## VBr3 in P-1
r2SCAN+U+rVV10 results
ratio of bulk to shear moduli (K/G): 1.62
longitudinal sound velocity vL: 2.79 km s⁻¹
transverse speed of sound: 1.62 km s⁻¹
mean sound speed: 1.80 km s⁻¹
Debye temp.: 178 K
κ_min: 0.37 W m-1 K-1